| compound | theory | remark | calculated insulator band gap [eV] |
|---|---|---|---|
| amorphous Y2O3/Si3Ge insulator-semiconductor interface | dielectric-dependent PBE0 | a learned potential made the glass; this method failed its lab check | 5.463 |